{"compound": "gamma′-Fe4N", "space_group": "Pm-3m", "method": "DFT (r2SCAN)", "magnetic moment [μ_B/atom]": 2.18, "experimental value": "saturation moment per atom = 1.77 μB (γ′, antiperovskite, 0 K)"}
{"compound": "Ni3Rh3Al2", "space_group": "Pmmm", "method": "DFT (r2SCAN)", "magnetic moment [μ_B/atom]": 0.34}
{"compound": "orthorhombic Tl₂Pu₂Br₇", "space_group": "Cmmm", "method": "r2SCAN+U", "magnetic moment [μ_B/atom]": 1.00}
{"compound": "triclinic Cu₃NiO₄", "space_group": "P1̄", "method": "r2SCAN+U", "magnetic moment [μ_B/atom]": 0.04}
{"compound": "triclinic C₁₂H₁₄MnN₄O₁₄", "space_group": "P1̄", "system": "under an applied pressure of 1.5 GPa", "method": "r2SCAN+rVV10", "magnetic moment [μ_B/atom]": 0.11}
{"compound": "tetragonal BiO₂F", "space_group": "P4/mmm", "method": "DFT (r2SCAN)", "remark": "the magnetic order is undecided", "magnetic moment [μ_B/atom]": 0.06}
{"compound": "cubic BaSrCaFeO₆", "space_group": "F4̄3m", "method": "DFT (PBEsol)", "magnetic moment [μ_B/atom]": 0.40}
{"compound": "Ti2PdN", "space_group": "R3m", "method": "DFT (r2SCAN)", "magnetic moment [μ_B/atom]": 0.05}
{"compound": "hexagonal VCu₃", "space_group": "P6₃/mmc", "method": "DFT-LDA", "magnetic moment [μ_B/atom]": 0.00}
{"compound": "Ba2La4CuPtO10", "space_group": "Cmmm", "method": "DFT (r2SCAN)", "magnetic moment [μ_B/atom]": 0.06}
{"compound": "monoclinic Mn₂GeBr₆", "space_group": "C2/m", "method": "hybrid DFT (HSE06)", "magnetic moment [μ_B/atom]": 1.11}
{"compound": "ScPtAl2", "space_group": "P4/mmm", "method": "DFT (r2SCAN)", "remark": "the magnetic order is undecided", "magnetic moment [μ_B/atom]": 0.00}
{"compound": "SnSF2", "space_group": "P3121", "method": "r2SCAN+rVV10", "magnetic moment [μ_B/atom]": 0.00}
{"compound": "tetragonal Ga₄SnSb₂Te", "space_group": "I4̄2m", "method": "HSE06+D3", "magnetic moment [μ_B/atom]": 0.00}
{"compound": "Rb5LiPu6Cl36", "space_group": "R3", "method": "r2SCAN+U", "remark": "the magnetic order is undecided", "magnetic moment [μ_B/atom]": 0.00}
{"compound": "tetragonal Cu₂CdO₄", "space_group": "I4₁/a", "method": "DFT (r2SCAN)", "magnetic moment [μ_B/atom]": 0.00}
{"compound": "tetragonal Mn₆Zn₂CN", "space_group": "P4/mmm", "method": "DFT (r2SCAN)", "remark": "the magnetic order is undecided", "magnetic moment [μ_B/atom]": 0.58}
{"compound": "triclinic Pd₂CrO₆", "space_group": "P1̄", "method": "r2SCAN+rVV10", "magnetic moment [μ_B/atom]": 0.22}
{"compound": "orthorhombic VCo₄Ga₃", "space_group": "Cmmm", "system": "Cmmm configuration, 33% heteroatomic pairs", "method": "r2SCAN+rVV10", "magnetic moment [μ_B/atom]": 0.32}
{"compound": "trigonal KCo₃O₄", "space_group": "P3₁21", "method": "r2SCAN+U", "magnetic moment [μ_B/atom]": 0.25}
{"compound": "monoclinic Ni₂Pd₈Ga", "space_group": "C2/m", "method": "DFT (PBEsol)", "magnetic moment [μ_B/atom]": 0.25}
{"compound": "orthorhombic Tl₃Fe₂S₄", "space_group": "Pnma", "method": "DFT (r2SCAN)", "magnetic moment [μ_B/atom]": 0.00}
{"compound": "monoclinic TlCuPO₄", "space_group": "C2/c", "method": "r2SCAN+U", "magnetic moment [μ_B/atom]": 0.00}
{"compound": "rhombohedral La₂Fe₇", "space_group": "R3̄m", "method": "DFT (r2SCAN)", "magnetic moment [μ_B/atom]": 1.82}